Calculated properties

Mn2Fe4SiGe (P4/mmm) / PBEsol / incompressibility 253 GPa
Ba4Sm4Zn2Ni2Mn2Fe2O21 (P-4m2) / r2SCAN / incompressibility 150 GPa
Ba3Mn2As2Te2 (Pnma) / r2SCAN+rVV10 / incompressibility 35 GPa
Y6C3Te (P21/m) / r2SCAN / incompressibility 76 GPa
La2Mn3FeSi4 (P-4m2) / r2SCAN / incompressibility 92 GPa
Hf4CoRu3 (Pmmm) / r2SCAN / incompressibility 192 GPa
Ti2Sn3O10 (Cmm2) / r2SCAN / incompressibility 218 GPa
PdPt2Se4 (Fd-3m) / r2SCAN / incompressibility 105 GPa